Computed values

MgZn7Se8 in F-43m, electrons | PBEsol on HSE06 bands | density of states mass of all valleys at 300 K 0.14 m_e | effective density of states at 300 K 0.13 ×10¹⁹ per cm³ | modelled Seebeck coefficient at 1e18 per cm3 at 300 K -220 μV/K | modelled highest power factor at 300 K 5.0 μW/(cm K²) | electronic permittivity 5.90 | static permittivity 9.0